Ti2Pt2GePb in R3m, rhombohedral by DFT (r2SCAN) → cell volume V (hexagonal axes, Z = 3) 344.7 Å³